With r²SCAN, we obtain for FeCrTa2 (P4/mmm, No. 123) an energy above the convex hull of 56 meV/atom, an atomization energy per atom of 6.01 eV atom⁻¹, a DOS at EF of 0.69 per eV per atom, a band value of the electronic specific heat coefficient of 6.52 mJ/(mol K²), a ρ_calc of 13.6 g/cc and a ΔHf (incl. SOC) of -0.008 eV atom⁻¹.

Calculations on ordered Hf0.5Zr1.5CS (P3m1, No. 156) with r²SCAN yield an energy above the convex hull of 0.0 meV/atom, an atomization energy per atom of 7.11 eV atom⁻¹, a DOS at EF of 0.17 per eV per atom, a band value of the electronic specific heat coefficient of 1.56 mJ/(mol K²), a ρ_calc of 7.31 g/cc and a ΔHf (incl. SOC) of -1.537 eV atom⁻¹.

Calculations on CaLa7Sc8O24 (Pm) with r²SCAN yield an energy above the convex hull of 27 meV/atom, an atomization energy per atom of 6.98 eV atom⁻¹, a DOS at EF of 0.44 per eV per atom, a band value of the electronic specific heat coefficient of 41.2 mJ/(mol K²) and a ρ_calc of 5.50 g/cc.

Calculations on Bi4Sc5Se (I4/mmm, No. 139) with r2SCAN+rVV10 yield an energy above the convex hull of 40 meV/atom, an atomization energy per atom of 4.42 eV atom⁻¹, a DOS at EF of 0.28 per eV per atom, a band value of the electronic specific heat coefficient of 6.6 mJ/(mol K²), a ρ_calc of 7.42 g/cc and a ΔHf (incl. SOC) of -1.009 eV atom⁻¹.

Calculations on Sr2PtAu3Sn4 (P-4m2) with r²SCAN yield an energy above the convex hull of 35 meV/atom, an atomization energy per atom of 3.89 eV atom⁻¹, a DOS at EF of 0.44 per eV per atom, a band value of the electronic specific heat coefficient of 10.3 mJ/(mol K²), a ρ_calc of 9.64 g/cc and a ΔHf (incl. SOC) of -0.632 eV atom⁻¹.

With r²SCAN, we obtain for IrCo3Zr4 (Pmmm, No. 47) an energy above the convex hull of 0.0 meV/atom, an atomization energy per atom of 5.99 eV atom⁻¹, a DOS at EF of 0.58 per eV per atom, a band value of the electronic specific heat coefficient of 10.96 mJ/(mol K²), a ρ_calc of 9.00 g/cc and a ΔHf (incl. SOC) of -0.486 eV atom⁻¹.

Calculations on Co2Sr2Ge2N (C2/m, No. 12) with r²SCAN yield an energy above the convex hull of 18 meV/atom, an atomization energy per atom of 4.17 eV atom⁻¹, a DOS at EF of 0.50 per eV per atom, a band value of the electronic specific heat coefficient of 8.26 mJ/(mol K²) and a ρ_calc of 5.72 g/cc.

Calculations on AlMg14Si (Amm2, No. 38) with r²SCAN yield an energy above the convex hull of 82 meV/atom, an atomization energy per atom of 1.97 eV atom⁻¹, a DOS at EF of 0.37 per eV per atom, a band value of the electronic specific heat coefficient of 13.9 mJ/(mol K²) and a ρ_calc of 1.92 g/cc.

With r²SCAN, we obtain for In2AgCu (Imm2, No. 44) an energy above the convex hull of 88 meV/atom, an atomization energy per atom of 2.87 eV atom⁻¹, a DOS at EF of 0.29 per eV per atom, a band value of the electronic specific heat coefficient of 2.72 mJ/(mol K²) and a ρ_calc of 8.47 g/cc.

Calculations on Ti4AlGeN2 (P-6m2) with r²SCAN yield an energy above the convex hull of 42 meV/atom, an atomization energy per atom of 5.76 eV atom⁻¹, a DOS at EF of 0.44 per eV per atom, a band value of the electronic specific heat coefficient of 8.24 mJ/(mol K²) and a ρ_calc of 5.14 g/cc.

With r²SCAN, we obtain for Zn2Pd2Ba (I4/mmm, No. 139) an energy above the convex hull of 49 meV/atom, an atomization energy per atom of 3.17 eV atom⁻¹, a DOS at EF of 0.33 per eV per atom, a band value of the electronic specific heat coefficient of 3.90 mJ/(mol K²) and a ρ_calc of 7.65 g/cc.

With r²SCAN, we obtain for HfNb2Mo (P4/mmm) an energy above the convex hull of 58 meV/atom, an atomization energy per atom of 6.23 eV atom⁻¹, a DOS at EF of 1.19 per eV per atom, a band value of the electronic specific heat coefficient of 11.20 mJ/(mol K²), a ρ_calc of 10.42 g/cc and a ΔHf (incl. SOC) of -0.020 eV atom⁻¹.

With r²SCAN, we obtain for Zr2Co3Sn2 (R3m) an energy above the convex hull of 16 meV/atom, an atomization energy per atom of 4.99 eV atom⁻¹, a DOS at EF of 0.62 per eV per atom, a band value of the electronic specific heat coefficient of 10.29 mJ/(mol K²), a ρ_calc of 8.37 g/cc and a ΔHf (incl. SOC) of -0.408 eV atom⁻¹.

Calculations on RhRuSc6 (I4/mmm, No. 139) with r²SCAN yield an energy above the convex hull of 55 meV/atom, an atomization energy per atom of 4.91 eV atom⁻¹, a DOS at EF of 0.57 per eV per atom, a band value of the electronic specific heat coefficient of 10.72 mJ/(mol K²) and a ρ_calc of 4.70 g/cc.

Calculations on CuNi9Nb2 (P4/mmm, No. 123) with r²SCAN yield an energy above the convex hull of 22 meV/atom, an atomization energy per atom of 5.05 eV atom⁻¹, a DOS at EF of 0.43 per eV per atom, a band value of the electronic specific heat coefficient of 12.2 mJ/(mol K²) and a ρ_calc of 9.28 g/cc.

Calculations on Ti4CAs2N (P-3m1, No. 164) with r²SCAN yield an energy above the convex hull of 60 meV/atom, an atomization energy per atom of 5.83 eV atom⁻¹, a DOS at EF of 0.50 per eV per atom, a band value of the electronic specific heat coefficient of 9.36 mJ/(mol K²) and a ρ_calc of 5.85 g/cc.

With r²SCAN, we obtain for Sn3Y5Ge (P63/mcm, No. 193) an energy above the convex hull of 13 meV/atom, an atomization energy per atom of 4.71 eV atom⁻¹, a DOS at EF of 0.49 per eV per atom, a band value of the electronic specific heat coefficient of 10.35 mJ/(mol K²), a ρ_calc of 6.02 g/cc and a ΔHf (incl. SOC) of -0.909 eV atom⁻¹.

Calculations on NiCoY3 (C2/m, No. 12) with r²SCAN yield an energy above the convex hull of 42 meV/atom, an atomization energy per atom of 4.51 eV atom⁻¹, a DOS at EF of 0.77 per eV per atom, a band value of the electronic specific heat coefficient of 9.10 mJ/(mol K²) and a ρ_calc of 5.58 g/cc.

Calculations on MgNi15Sn4 (P4/mmm) with r²SCAN yield an energy above the convex hull of 26 meV/atom, an atomization energy per atom of 4.33 eV atom⁻¹, a DOS at EF of 0.59 per eV per atom, a band value of the electronic specific heat coefficient of 28.0 mJ/(mol K²), a ρ_calc of 9.24 g/cc and a ΔHf (incl. SOC) of -0.106 eV atom⁻¹.

With r²SCAN, we obtain for Ag5Pd2Ba4 (P2/m, No. 10) an energy above the convex hull of 75 meV/atom, an atomization energy per atom of 3.11 eV atom⁻¹, a DOS at EF of 0.37 per eV per atom, a band value of the electronic specific heat coefficient of 9.6 mJ/(mol K²) and a ρ_calc of 6.63 g/cc.

Calculations on HfTa5C5 (C2/m) with r²SCAN yield an energy above the convex hull of 32 meV/atom, an atomization energy per atom of 8.42 eV atom⁻¹, a DOS at EF of 0.28 per eV per atom, a band value of the electronic specific heat coefficient of 7.3 mJ/(mol K²), a ρ_calc of 14.22 g/cc and a ΔHf (incl. SOC) of -0.763 eV atom⁻¹.

Calculations on IrNi15Ge4 (P4/mmm, No. 123) with r²SCAN yield an energy above the convex hull of 28 meV/atom, an atomization energy per atom of 4.79 eV atom⁻¹, a DOS at EF of 0.72 per eV per atom, a band value of the electronic specific heat coefficient of 33.8 mJ/(mol K²), a ρ_calc of 10.13 g/cc and a ΔHf (incl. SOC) of -0.172 eV atom⁻¹.

Calculations on Hf4C2Bi (R-3m, No. 166) with r²SCAN yield an energy above the convex hull of 62 meV/atom, an atomization energy per atom of 6.81 eV atom⁻¹, a DOS at EF of 0.50 per eV per atom, a band value of the electronic specific heat coefficient of 8.19 mJ/(mol K²), a ρ_calc of 12.86 g/cc and a ΔHf (incl. SOC) of -0.667 eV atom⁻¹.

Calculations on BaYZn4 (P6/mmm) with r²SCAN yield an energy above the convex hull of 0.0 meV/atom, an atomization energy per atom of 2.36 eV atom⁻¹, a DOS at EF of 0.67 per eV per atom, a band value of the electronic specific heat coefficient of 9.54 mJ/(mol K²) and a ρ_calc of 5.65 g/cc.

With r²SCAN, we obtain for FeCa2Ge2 (C2/m, No. 12) an energy above the convex hull of 102 meV/atom, an atomization energy per atom of 3.82 eV atom⁻¹, a DOS at EF of 0.16 per eV per atom, a band value of the electronic specific heat coefficient of 1.85 mJ/(mol K²) and a ρ_calc of 4.32 g/cc.

Calculations on CaRhCuSi2 (I-4m2) with r²SCAN yield an energy above the convex hull of 68 meV/atom, an atomization energy per atom of 4.82 eV atom⁻¹, a DOS at EF of 0.49 per eV per atom, a band value of the electronic specific heat coefficient of 5.75 mJ/(mol K²) and a ρ_calc of 5.34 g/cc.

With r²SCAN, we obtain for ZrTi6Bi6 (P6/mmm) an energy above the convex hull of 0.0 meV/atom, an atomization energy per atom of 3.95 eV atom⁻¹, a DOS at EF of 0.46 per eV per atom, a band value of the electronic specific heat coefficient of 14.0 mJ/(mol K²), a ρ_calc of 9.65 g/cc and a ΔHf (incl. SOC) of -0.257 eV atom⁻¹.

Calculations on Nb3Mo3B4 (Amm2) with r²SCAN yield an energy above the convex hull of 8 meV/atom, an atomization energy per atom of 6.73 eV atom⁻¹, a DOS at EF of 0.35 per eV per atom, a band value of the electronic specific heat coefficient of 8.3 mJ/(mol K²) and a ρ_calc of 8.44 g/cc.

With r²SCAN, we obtain for RhFe5 (C2/m, No. 12) an energy above the convex hull of 1 meV/atom, an atomization energy per atom of 4.90 eV atom⁻¹, a DOS at EF of 0.44 per eV per atom, a band value of the electronic specific heat coefficient of 6.18 mJ/(mol K²) and a ρ_calc of 8.61 g/cc.

Calculations on CoFeCrSi (F-43m, No. 216) with r²SCAN yield an energy above the convex hull of 138 meV/atom, an atomization energy per atom of 4.56 eV atom⁻¹, a DOS at EF of 0.47 per eV per atom, a band value of the electronic specific heat coefficient of 4.44 mJ/(mol K²) and a ρ_calc of 7.50 g/cc.

With r²SCAN, we obtain for Sn2NiSc (Cmcm, No. 63) an energy above the convex hull of 82 meV/atom, an atomization energy per atom of 4.20 eV atom⁻¹, a DOS at EF of 0.44 per eV per atom, a band value of the electronic specific heat coefficient of 4.12 mJ/(mol K²), a ρ_calc of 7.26 g/cc and a ΔHf (incl. SOC) of -0.402 eV atom⁻¹.

Calculations on Al6CoBa (P4/mmm, No. 123) with r²SCAN yield an energy above the convex hull of 175 meV/atom, an atomization energy per atom of 3.75 eV atom⁻¹, a DOS at EF of 0.44 per eV per atom, a band value of the electronic specific heat coefficient of 8.32 mJ/(mol K²) and a ρ_calc of 3.77 g/cc.